formula & space group & theory & result \\
\hline
Cd4P5I & I-4 & r2SCAN & unit cell volume 501.0 Å³; number of formula units Z 2; volume per atom 25.05 Å³ \\
Cu3ZnO4 & Pmm2 & PBEsol & unit cell volume (Z = 1) 85.56 Å³ \\
C10H8BCl2N2 & P-1 & HSE06+D3 & unit cell volume (46 atoms) 513.7 Å³; volume per atom 11.17 Å³ \\
KAuS2 & P2/c & HSEsol & unit cell volume (8 atoms) 243.7 Å³ \\
Sc6TeSe3 & P21/m & r2SCAN & unit cell volume 447.4 Å³; number of atoms in the cell 20; volume per atom 22.37 Å³ \\
SrClI & C2/m & PBEsol+D3(BJ) & unit cell volume 403.4 Å³; number of formula units Z 4 \\
Mg7SnO8 & R-3m & MACE-MPA-0 (machine-learned potential) & unit cell volume (hexagonal axes) 501.2 Å³; number of atoms in the cell 48 \\
Y2OS2 & Ibam & r2SCAN & unit cell volume (Z = 4) 388.7 Å³ \\
Ge5Si2C & P3m1 & LDA & unit cell volume 151.0 Å³; number of atoms in the cell 8 \\
MgHgZnTe3 & Imm2 & SCAN+rVV10 & unit cell volume (12 atoms) 379.1 Å³ \\
Heusler LiRhGa2 & - & r2SCAN+rVV10 & unit cell volume 214.6 Å³; number of atoms in the cell 16; volume per atom 13.41 Å³ \\
Ba8Ta9O27 & P4/mmm & r2SCAN & unit cell volume (44 atoms) 607.6 Å³ \\
Li2Co3TeO8 & C2/m & r2SCAN+U & unit cell volume 287.0 Å³; number of formula units Z 2; volume per atom 10.25 Å³ \\
α-CaH2 & - & PET-OMAD-S (machine-learned potential) & unit cell volume 136.6 Å³; number of atoms in the cell 12 \\
Al8P2As3Sb3 & P3m1 & MACE-MPA-0 (machine-learned potential) & unit cell volume 397.7 Å³; number of formula units Z 1 \\
NaLiMn2S4 & Pm & PBE & unit cell volume 174.7 Å³; number of atoms in the cell 8 \\
SrCuS2O6 & P-1 & r2SCAN & unit cell volume (40 atoms) 554.8 Å³ \\
HgTe & P3221 & PBE+D3(BJ) & unit cell volume (6 atoms) 181.0 Å³ \\
Pd8SiGe3 & I4mm & HSE06 & unit cell volume 363.7 Å³; number of formula units Z 2 \\
AlVSi2S2 & P4mm & SevenNet-l3i5 (machine-learned potential) & unit cell volume (Z = 1) 87.77 Å³; volume per atom 14.63 Å³ \\
Zn2Ga(BC4N4)3(CN)4 & P3m1 & r2SCAN+rVV10 & unit cell volume 606.1 Å³; number of formula units Z 1 \\
Ag2AlGaSe4 & Aem2 & SevenNet-l3i5 (machine-learned potential) & unit cell volume (32 atoms) 828.6 Å³ \\
NaRuO3 & R-3 & r2SCAN & unit cell volume (hexagonal axes) 367.8 Å³; number of atoms in the cell 30 \\
NaRa2CuO4 & I4/mmm & r2SCAN & unit cell volume 274.2 Å³; number of atoms in the cell 16 \\